Calculations on ZrNi2Si2 (I4/mmm) with PBE yield a rigidity modulus of 82 GPa and a modulus of elasticity in tension of 212 GPa.
With r2SCAN, we obtain for LaMgZn2 (Fm-3m) a rigidity modulus of 33.4 GPa and a modulus of elasticity in tension of 84 GPa.
With r2SCAN, we obtain for VRhGe (Pnma) (ISPIN = 1) a rigidity modulus of 76 GPa and a modulus of elasticity in tension of 202 GPa.
Calculations on Ta4CoRu3 (Im-3m) with r2SCAN yield a rigidity modulus of 52 GPa and a modulus of elasticity in tension of 145 GPa.
Calculations on Cs2PtC2 (P-3m1) with r2SCAN yield a rigidity modulus of 15 GPa and a modulus of elasticity in tension of 41 GPa.
Calculations on Re2B (P6_3/mmc) with r2SCAN yield a rigidity modulus of 200 GPa and a modulus of elasticity in tension of 510 GPa.
Calculations on Sc2AlSi2 (Immm) with r2SCAN yield a rigidity modulus of 71 GPa and a modulus of elasticity in tension of 175 GPa.
Calculations on KCd3InO5 (R3m) with r2SCAN yield a rigidity modulus of 33 GPa and a modulus of elasticity in tension of 91 GPa.
With r2SCAN, we obtain for LaBeAl (P-6m2) a rigidity modulus of 33.8 GPa and a modulus of elasticity in tension of 86 GPa.
Calculations on Rb2HgO2 (I4/mmm) with r2SCAN yield a rigidity modulus of 13 GPa and a modulus of elasticity in tension of 33 GPa.
Calculations on lithium tetrafluoroaurate (LiAuF4) (C2/c) with r2SCAN yield a rigidity modulus of 16.9 GPa and a modulus of elasticity in tension of 43 GPa.
With r2SCAN+rVV10, we obtain for Hg2UO4 (C2/m) a rigidity modulus of 30 GPa and a modulus of elasticity in tension of 81 GPa.
With PBE, we obtain for GdMgPd (P-62m) a rigidity modulus of 20.4 GPa and a modulus of elasticity in tension of 55 GPa.
With r2SCAN, we obtain for CoIrGe2 (Pmn2_1) a rigidity modulus of 57 GPa and a modulus of elasticity in tension of 153 GPa.
Calculations on Sr2Zn3As2O2 (I4/mmm) with r2SCAN+rVV10 yield a rigidity modulus of 49 GPa and a modulus of elasticity in tension of 122 GPa.
Calculations on NaReO4 (P-43m) with r2SCAN yield a rigidity modulus of 6.4 GPa and a modulus of elasticity in tension of 18 GPa.
With r2SCAN, we obtain for Mg3CuAu2In3 (P-62m) a rigidity modulus of 32 GPa and a modulus of elasticity in tension of 83 GPa.
Calculations on KAlGe3O8 (P-3m1) with r2SCAN+rVV10 yield a rigidity modulus of 37.1 GPa and a modulus of elasticity in tension of 94.3 GPa.
Calculations on Ti3Co7B2 (R-3m) with PBE yield a rigidity modulus of 88.8 GPa and a modulus of elasticity in tension of 235 GPa.
Calculations on Gd3InN (Pm-3m) with r2SCAN yield a rigidity modulus of 60.1 GPa and a modulus of elasticity in tension of 146 GPa.
With PBE, we obtain for CaMgAg2 (Fm-3m) a rigidity modulus of 13 GPa and a modulus of elasticity in tension of 35 GPa.
With PBE, we obtain for Ni2NbAl (Fm-3m) a rigidity modulus of 53 GPa and a modulus of elasticity in tension of 145 GPa.
Calculations on NiCoPt2O6 (R3) with r2SCAN+U yield a rigidity modulus of 91 GPa and a modulus of elasticity in tension of 240 GPa.
Calculations on NiBe3 (Fm-3m) with r2SCAN yield a rigidity modulus of 87 GPa and a modulus of elasticity in tension of 221 GPa.
With r2SCAN, we obtain for ScVOs2B2 (P-62m) a rigidity modulus of 185.5 GPa and a modulus of elasticity in tension of 455 GPa.
With r2SCAN, we obtain for PrZrN2 (R-3m) a rigidity modulus of 129 GPa and a modulus of elasticity in tension of 318 GPa.
With PBE, we obtain for Ti2CO (P4/mmm) (ISPIN = 1) a rigidity modulus of 160 GPa and a modulus of elasticity in tension of 394 GPa.
With r2SCAN+rVV10, we obtain for CsSi2O3N (Imma) a rigidity modulus of 44 GPa and a modulus of elasticity in tension of 112 GPa.
With r2SCAN, we obtain for Cr3Si-type triniobium aluminide a rigidity modulus of 32 GPa and a modulus of elasticity in tension of 90 GPa.
Calculations on VReTcP (I-4) with r2SCAN yield a rigidity modulus of 110 GPa and a modulus of elasticity in tension of 293 GPa.
Calculations on CoNi3Zn2Al2 (P4/mmm) with r2SCAN yield a rigidity modulus of 69 GPa and a modulus of elasticity in tension of 184 GPa.
With r2SCAN, we obtain for K3B6O10Br (R3m) a rigidity modulus of 37 GPa and a modulus of elasticity in tension of 92 GPa.